{"formula": "K₂NaGaO₃", "sg": "Cmme", "xc": "r²SCAN", "hole mass along the a-axis [mₑ]": 4.1, "effective mass of holes in the c direction [mₑ]": 4.9, "hole effective mass along the b axis [mₑ]": 5.4}
{"formula": "MnAl₂Cl₈", "sg": "C2/c", "xc": "r2SCAN+U+rVV10", "hole effective mass at 8° from the normal to the ab plane [mₑ]": 8.7, "hole effective mass along the b axis [mₑ]": 20, "hole effective mass at 8 degrees from the crystallographic a direction [mₑ]": 36}
{"formula": "Rb₂Sn(IO₃)₆", "sg": "R-3", "xc": "r²SCAN", "hole effective mass in the ab plane [mₑ]": 9.4, "effective mass of holes in the c direction [mₑ]": 9.4}
{"formula": "Tl3VF6", "sg": "R-3m", "xc": "r2SCAN+U", "hole effective mass in the ab plane [mₑ]": 12}
{"formula": "Ti₄O₃F₉", "sg": "C2", "xc": "r2SCAN+U", "hole mass along the a-axis [mₑ]": 1.5, "hole effective mass along the b axis [mₑ]": 4.7}
{"formula": "K2Ge2Se5", "sg": "P21/m", "xc": "r2SCAN+rVV10", "hole effective mass along the b axis [mₑ]": 0.99, "hole eff. mass (15° from [101]) [mₑ]": 14, "hole eff. mass (15° from [10−1]) [mₑ]": 18}
{"formula": "Rb2Ca(CO3)2", "sg": "R-3m", "xc": "r²SCAN", "hole effective mass in the ab plane [mₑ]": 2.0, "effective mass of holes in the c direction [mₑ]": 34}
{"formula": "AgBi₂SbS₅", "sg": "Cmc2₁", "xc": "r2SCAN+rVV10", "effective mass of holes in the c direction [mₑ]": 0.48, "hole mass along the a-axis [mₑ]": 0.53, "hole effective mass along the b axis [mₑ]": 1.2}
{"formula": "MnV(P₂O₇)₂", "sg": "P1", "xc": "r2SCAN+U", "hole eff. mass (5° from [111]) [mₑ]": 4.9, "hole eff. mass (15° from [10−1]) [mₑ]": 18, "hole eff. mass (15° from [1−10]) [mₑ]": 33}
{"formula": "NaCuMg₂F₈", "sg": "Cmmm", "xc": "r²SCAN", "hole effective mass along the b axis [mₑ]": 3.5, "hole mass along the a-axis [mₑ]": 45}
{"formula": "ErFeO₃", "sg": "Pnma", "xc": "r2SCAN+U", "hole mass along the a-axis [mₑ]": 2.5, "effective mass of holes in the c direction [mₑ]": 2.9, "hole effective mass along the b axis [mₑ]": 5.2}
{"formula": "CuB₂O₄", "sg": "I-42d", "xc": "r²SCAN", "hole effective mass in the ab plane [mₑ]": 3.8, "effective mass of holes in the c direction [mₑ]": 2.0}
{"formula": "C14H12O2S2", "sg": "P-1", "xc": "r2SCAN+rVV10", "hole mass mh at 5° off the b-axis [mₑ]": 3.9, "mh at 5° to the (100) plane normal [mₑ]": 18}
{"formula": "orthorhombic Cr2Mo3O12", "sg": "Pbcn", "xc": "r2SCAN+U", "hole effective mass along the b axis [mₑ]": 28, "hole mass along the a-axis [mₑ]": 46, "effective mass of holes in the c direction [mₑ]": 50}
{"formula": "Ca₄Mn₃O₁₀", "sg": "Pbca", "xc": "r2SCAN+U", "hole mass along the a-axis [mₑ]": 4.6, "hole effective mass along the b axis [mₑ]": 6.6}
{"formula": "Rb₃CoO₃", "sg": "P6₃/m", "xc": "r2SCAN+U", "hole effective mass in the ab plane [mₑ]": 8.8}
{"formula": "C10H15NO", "sg": "P21", "xc": "r2SCAN+rVV10", "hole effective mass along the b axis [mₑ]": 8.1, "hole eff. mass (26° from [10−1]) [mₑ]": 11, "hole eff. mass (5° from [101]) [mₑ]": 30}
{"formula": "Tl2ReI2Br4", "sg": "C2/m", "xc": "r2SCAN+rVV10", "hole mass along the a-axis [mₑ]": 1.8, "hole effective mass along the b axis [mₑ]": 2.8, "hole effective mass perpendicular to the ab plane [mₑ]": 13}
{"formula": "RaSr₂Se₃", "sg": "P-3m1", "xc": "r2SCAN+rVV10", "hole effective mass in the ab plane [mₑ]": 0.91, "effective mass of holes in the c direction [mₑ]": 0.86}
{"formula": "Na₃Ho₂ScTe₆", "sg": "C2/m", "xc": "r2SCAN+rVV10", "hole mass along the a-axis [mₑ]": 0.34, "hole effective mass along the b axis [mₑ]": 0.34, "hole effective mass perpendicular to the ab plane [mₑ]": 2.6}
{"formula": "CuNpI6", "sg": "C2/m", "xc": "r2SCAN+rVV10", "hole eff. mass (2° from [101]) [mₑ]": 0.91, "hole effective mass along the b axis [mₑ]": 4.5, "hole eff. mass (2° from [10−1]) [mₑ]": 17}
{"formula": "SiPF", "sg": "P3m1", "xc": "r2SCAN+rVV10", "hole effective mass in the ab plane [mₑ]": 0.91, "effective mass of holes in the c direction [mₑ]": 3.2}
{"formula": "AgCuO₂", "sg": "P6₃/mmc", "xc": "r²SCAN", "hole effective mass in the ab plane [mₑ]": 0.65, "effective mass of holes in the c direction [mₑ]": 0.68}
{"formula": "Na₂CrTi₂Se₆", "sg": "P-1", "xc": "r²SCAN", "hole mass 15° off the (010) normal [mₑ]": 0.61, "hole effective mass at 7 degrees from the crystallographic a direction [mₑ]": 2.4, "hole effective mass at 7° from the normal to the ab plane [mₑ]": 14}